{"formula": "BaHAsO₄·H₂O", "sg": "Pbca, orthorhombic", "experiment": "BaHAsO4(H2O) (orthorhombic): density = 3.93 g/cm³", "xc": "r2SCAN", "energy above hull [meV/atom]": 0.0, "cohesive energy [eV/atom]": 4.35, "density [g/cm³]": 3.93}
{"formula": "Ba₄YPu₃O₁₂", "sg": "P1̄, triclinic", "xc": "r²SCAN+U", "energy above hull [meV/atom]": 20, "density [g/cm³]": 7.79}
{"formula": "HgGa₂Te₃Se", "sg": "P1, triclinic", "xc": "r²SCAN+rVV10", "energy above hull [meV/atom]": 11, "cohesive energy [eV/atom]": 2.83, "density [g/cm³]": 6.28, "formation energy with spin-orbit coupling [eV/atom]": -0.403}
{"formula": "C₁₈H₁₇IO₃", "sg": "P2₁, monoclinic", "xc": "r²SCAN+rVV10", "energy above hull [meV/atom]": 193, "cohesive energy [eV/atom]": 4.98, "density [g/cm³]": 1.77, "formation energy with spin-orbit coupling [eV/atom]": -0.149}
{"formula": "C₁₃H₁₅N₃O₂", "sg": "P1̄, triclinic", "xc": "r²SCAN+rVV10", "energy above hull [meV/atom]": 184, "cohesive energy [eV/atom]": 4.87, "density [g/cm³]": 1.44}
{"formula": "Ca₆MoO₈", "sg": "I4/mmm, tetragonal", "xc": "r²SCAN+U", "energy above hull [meV/atom]": 9, "density [g/cm³]": 3.63}
{"formula": "C₃₀H₃₀ClNO₆S", "sg": "P1, triclinic", "xc": "r²SCAN+rVV10", "energy above hull [meV/atom]": 230, "cohesive energy [eV/atom]": 4.92, "density [g/cm³]": 1.40}
{"formula": "K₂Sb₄S₇", "sg": "C2/c, monoclinic", "xc": "r²SCAN+rVV10", "energy above hull [meV/atom]": 0.0, "cohesive energy [eV/atom]": 3.33, "density [g/cm³]": 3.75, "formation energy with spin-orbit coupling [eV/atom]": -0.663}
{"formula": "Pb₃O₂(SO₄) (dibasic lead sulfate)", "sg": "Cmcm, orthorhombic", "experiment": "Pb3O2(SO4) (P21/m): formation enthalpy = -1.45 eV/atom (298 K); Pb3O2(SO4) (β, monoclinic, P21/m): density = 7.59 g/cm³", "xc": "r²SCAN+rVV10", "energy above hull [meV/atom]": 49, "cohesive energy [eV/atom]": 4.41, "density [g/cm³]": 7.11, "formation energy with spin-orbit coupling [eV/atom]": -1.378}
{"formula": "BaMg₂Sb₂", "sg": "I4/mmm, tetragonal", "experiment": "BaMg2Sb2 (Al2CaSi2 type, P-3m1): density = 4.47 g/cm³ (X-ray density)", "xc": "r²SCAN+rVV10", "energy above hull [meV/atom]": 37, "cohesive energy [eV/atom]": 3.21, "density [g/cm³]": 4.68, "formation energy with spin-orbit coupling [eV/atom]": -0.921}
{"formula": "C₇H₈ClNOZn", "sg": "P2₁2₁2₁, orthorhombic", "xc": "r²SCAN+rVV10", "energy above hull [meV/atom]": 165, "cohesive energy [eV/atom]": 4.68, "density [g/cm³]": 1.86}
{"formula": "BaLa2ZnS5", "sg": "I4/mcm", "xc": "r2SCAN", "energy above hull [meV/atom]": 0.0, "cohesive energy [eV/atom]": 5.09, "density [g/cm³]": 4.85}
{"formula": "CrSnSbO₆", "sg": "P3̄1c, trigonal", "xc": "r²SCAN+U", "energy above hull [meV/atom]": 56, "density [g/cm³]": 6.49, "formation energy with spin-orbit coupling [eV/atom]": -1.927}
{"formula": "Li₂CrO₂F", "sg": "P3̄m1, trigonal", "xc": "r²SCAN+U", "energy above hull [meV/atom]": 2, "density [g/cm³]": 3.80}
{"formula": "Na₆U₂Mo₄O₂₁", "sg": "P1̄, triclinic", "xc": "r2SCAN", "energy above hull [meV/atom]": 0.0, "cohesive energy [eV/atom]": 5.50, "density [g/cm³]": 4.75, "formation energy with spin-orbit coupling [eV/atom]": -2.495}
{"formula": "CsTlIn2Br8", "sg": "I-4", "xc": "r²SCAN+rVV10", "energy above hull [meV/atom]": 43, "cohesive energy [eV/atom]": 2.86, "density [g/cm³]": 4.48, "formation energy with spin-orbit coupling [eV/atom]": -1.150}
{"formula": "C₁₂H₁₇NOZn", "sg": "P1̄, triclinic", "xc": "r²SCAN+rVV10", "energy above hull [meV/atom]": 166, "cohesive energy [eV/atom]": 4.55, "density [g/cm³]": 1.53}
{"formula": "LiSr₂BiO", "sg": "P4/mmm, tetragonal", "xc": "r2SCAN", "energy above hull [meV/atom]": 70, "cohesive energy [eV/atom]": 3.78, "density [g/cm³]": 5.63, "formation energy with spin-orbit coupling [eV/atom]": -1.710}
{"formula": "Na₂InF₅", "sg": "Cmcm, orthorhombic", "xc": "r2SCAN", "energy above hull [meV/atom]": 27, "cohesive energy [eV/atom]": 4.02, "density [g/cm³]": 3.30}
{"formula": "C₂₄H₂₆Cl₂N₄O₁₂", "sg": "P2/c, monoclinic", "xc": "r²SCAN+rVV10", "energy above hull [meV/atom]": 183, "cohesive energy [eV/atom]": 4.91, "density [g/cm³]": 1.64}
{"formula": "MoO₂ (molybdenum dioxide)", "sg": "R3m, rhombohedral", "experiment": "MoO2 (P21/c): density = 6470 kg/m³, or 6.47 g/cm³ (298 K)", "xc": "r²SCAN+U+rVV10", "energy above hull [meV/atom]": 299, "density [g/cm³]": 6.33}
{"formula": "Rb₂AuNbS₄", "sg": "Fddd, orthorhombic", "xc": "r²SCAN+rVV10", "energy above hull [meV/atom]": 33, "cohesive energy [eV/atom]": 4.19, "density [g/cm³]": 4.30, "formation energy with spin-orbit coupling [eV/atom]": -1.124}
{"formula": "InAlSe₂", "sg": "Cm, monoclinic", "xc": "r²SCAN+rVV10", "energy above hull [meV/atom]": 68, "cohesive energy [eV/atom]": 3.72, "density [g/cm³]": 4.68}
{"formula": "Na3PaV2Te6", "sg": "C2/m", "xc": "r²SCAN+rVV10", "energy above hull [meV/atom]": 0.0, "cohesive energy [eV/atom]": 3.90, "density [g/cm³]": 5.77, "formation energy with spin-orbit coupling [eV/atom]": -0.969}